DFT results

| Crystal | Space group | Case | Theory | Result |
|---|---|---|---|---|
| cadmium(II) telluride | - | biaxially strained by +3% in the (001) plane | Stillinger-Weber (force field) | E_strain 8.562 meV atom⁻¹; mean in-plane stress σ_∥ (positive = tensile) 1.290 GPa |
| ScAlN2 | R3m | +1% [1-100] uniaxial strain, lateral dimensions fixed | SevenNet-0+D3(BJ) (machine-learned potential) | E_strain 1.031 meV atom⁻¹; σ_uniaxial (tensile > 0) 2.651 GPa |
| B11 TiCu | - | biaxially strained by -1.2% in the (110) plane | SevenNet-0 (machine-learned potential) | E_strain 3.321 meV atom⁻¹; mean in-plane stress σ_∥ (positive = tensile) -3.151 GPa |
| MgZnSe2 | R-3m | [11-20]–[0001] shear strain: +3.38% | SevenNet-l3i5 (machine-learned potential) | E_strain 0.848 meV atom⁻¹; σ_shear 0.455 GPa |
| zinc-blende aluminum monophosphide | - | biaxially strained by +3% in the (001) plane | PET-OMAD-S (machine-learned potential) | E_strain 12.75 meV atom⁻¹; mean in-plane stress σ_∥ (positive = tensile) 3.273 GPa |
| monoclinic hafnium(IV) oxide | - | biaxially strained by -0.75% in the (001) plane | GGA-PBEsol | E_strain 1.892 meV atom⁻¹; mean in-plane stress σ_∥ (positive = tensile) -3.354 GPa |
| CaMg2Bi2 | P-3m1 | ε_[11-20] = -1.5%, uniaxial | GGA-PBEsol | E_strain 1.341 meV atom⁻¹; σ_uniaxial (tensile > 0) -0.912 GPa |
| metallic silver | - | [001]–[110] shear strain: +1.5% | MACE-MPA-0 (machine-learned potential) | E_strain 0.517 meV atom⁻¹; σ_shear 0.614 GPa |